Simulation summary

| Compound | Functional | Remark | Density d [g/cm³] |
|---|---|---|---|
| glassy Ti₂₈.₆Pb₇.₁O₆₄.₃ | r2SCAN+rVV10 | a learned potential made the glass | 5.07 |